Calculations on trigonal PbSn2Te3 (P-3m1, No. 164) with PET-OMat-S (machine-learned potential) yield a volume of the conventional unit cell of 202.5 Å³ and a number of atoms in the cell of 6. With HSE, we obtain for Fe2O(PO4) (C2/c) a volume of the conventional unit cell of 357.8 Å³ and a number of atoms in the cell of 32. With PET-OMat-S (machine-learned potential), we obtain for CrFeIr6 (Pmma) (remark: not the ground state) a volume of the conventional unit cell of 222.9 Å³ and a number of formula units Z of 2. Calculations on tetragonal ScZrZn2 (P4/mmm, No. 123) with GGA-PBEsol yield a volume of the conventional unit cell (Z = 1) of 71.42 Å³ and a volume per atom of 17.86 Å³. Calculations on cubic PtLiSi (F-43m, No. 216) with AM05 yield a volume of the conventional unit cell of 185.0 Å³ and a number of atoms in the cell of 12. With MACE-MPA-0 (machine-learned potential), we obtain for cubic OsSi2 (Fm-3m, No. 225) a volume of the conventional unit cell of 182.0 Å³ and a number of atoms in the cell of 12. With DFT-LDA, we obtain for BiSb7 (R3m) a volume of the conventional unit cell (hexagonal axes) of 734.7 Å³, a number of atoms in the cell of 24 and a volume per atom of 30.61 Å³. With GGA-PBEsol, we obtain for SnZnO2 (P3m1) (remark: doubtful) a volume of the conventional unit cell of 177.8 Å³ and a number of formula units Z of 3. Calculations on orthorhombic CaAlCuS3 (Cmcm, No. 63) with MACE-MPA-0 (machine-learned potential) yield a volume of the conventional unit cell (Z = 4) of 430.6 Å³. Calculations on trigonal Tl3CaCd2F9 (P-3m1, No. 164) with r²SCAN yield a volume of the conventional unit cell of 259.5 Å³ and a number of formula units Z of 1. With r²SCAN, we obtain for Mg2B2O5 (P-1) a volume of the conventional unit cell (Z = 2) of 170.6 Å³. With PET-OMat-S (machine-learned potential), we obtain for trigonal ordered BaHf0.5Zr0.5Te3 (P-3m1, No. 164) a volume of the conventional unit cell of 350.3 Å³, a number of atoms in the cell of 10 and a volume per atom of 35.03 Å³.